DFT results

Compound	Symmetry	Case	Method	Remark	Result
MgTiRhTl	F-43m	-	MS1	-	calculated smallest direct gap 1.077 eV
pyrite-type SiN2	-	+1.2% (001) biaxial strain	PBE0	-	calculated smallest direct gap 7.982 eV
MnNiMg14O16	P4/mmm	-	r2SCAN+U	without LO-TO splitting	top optical phonon 630 cm⁻¹
MnHgTeO6	P312	-	r2SCAN+U	-	effective density of valence states at 300 K 1e+20 per cm³; distance to the next valence band of its spin 0.17 eV; distance to the valence top of the other spin 0.05 eV
LiNbO3-type ZnPbO3	-	-	r2SCAN shifted to the HSE06 gap	-	refractive index at long wavelengths 2.38; electronic permittivity 5.66; refractive index at 589 nm 2.75; birefringence at long wavelengths 0.109; birefringence at 589 nm 0.038; onset of direct absorption at 1 per μm 1.94 eV
HgPd5Se	P4/mmm	-	r2SCAN meta-GGA	-	elastic constant (C11) 190 GPa; elastic constant (C12) 128 GPa; elastic constant (C13) 122 GPa; elastic constant (C33) 190 GPa; elastic constant (C44) 51.6 GPa; elastic constant (C66) 54.0 GPa
Ru2Sr5N7	P-1	-	HSE06 hybrid DFT	-	calculated least direct gap 1.43 eV
BiZnAu	R-3m	-	r2SCAN+rVV10	-	energy of formation -0.04 eV per atom